According to LAK, In4P2AsSb (space group R3m) has a cell volume V (hexagonal axes, 24 atoms) of 722.2 Å³. According to DFT (r2SCAN), Co1 Mn1 Rh1 Si1 (space group P4/nmm) has a unit cell volume of 96.48 Å³ and a number of formula units Z of 2. At the revTPSS level, O2 Pb1 Se1 Ti1 (space group Pmm2) shows a volume of the conventional unit cell of 88.34 Å³ and a number of formula units Z of 1. At the PET-OMAD-S (machine-learned potential) level, ordered In0.5Ga0.5P0.5Sb0.5 (space group P3m1) shows a unit-cell volume of 214.8 Å³ and a number of atoms in the cell of 8. According to WC, Cd1 Hg3 S4 (space group P3m1) has a unit cell volume of 203.6 Å³ and a number of formula units Z of 1. According to r²SCAN+D4, Ba1 Sn5 (space group P6/mmm) has a unit cell volume of 179.5 Å³ and a number of formula units Z of 1. At the r²SCAN+rVV10 level, Dy2 Er1 Te6 Tl3 (space group C2/m) shows a volume of the unit cell of 810.0 Å³ and a number of formula units Z of 2. At the MACE-MPA-0 (machine-learned potential) level, cubic ReO3 (space group Pm-3m) shows a volume of the conventional unit cell of 54.47 Å³, a number of atoms in the cell of 4 and a volume per atom of 13.62 Å³. At the DFT (LDA) level, Ce1 Cu2 Ge2 (space group I4/mmm) shows a volume of the unit cell of 164.7 Å³ and a number of atoms in the cell of 10. According to DFT (PBEsol), Sb3AgSn (space group Cm) has a unit cell volume (Z = 2) of 243.4 Å³. At the DFT (PBEsol) level, Ca1 F6 Rb2 Zn1 (space group P4/mmm) shows a unit cell volume (10 atoms) of 157.6 Å³. According to hybrid DFT (HSE06), Mo1 Ta2 Ti2 (space group P-1) has a volume of the unit cell of 85.29 Å³ and a number of formula units Z of 1.